First-principles data

[r2SCAN] monoclinic copper indium aluminum selenide (CuInAl₄Se₈) [C2, #5], temperature: 600 K: cubic-to-harmonic force ratio in percent at classical thermal displacements = 26, Γ_4ph as a percentage of Γ_total for heat-carrying phonons = 17, off-diagonal contribution to lattice thermal conductivity in percent = 6
[r2SCAN] hexagonal intermetallic YGa₂ [P6/mmm, #191]: bare conduction-electron plasma energy Ep = 4.77 eV, smallest principal Drude plasma energy ħω_p = 4.18 eV, position of the lowest plasmon resonance = 14.08 eV, total solar absorptance of an opaque surface = 50 %, T_lum (film thickness 10 nm) = 26 %, width of the energy range where the principal components of Re ε differ in sign = 0.00 eV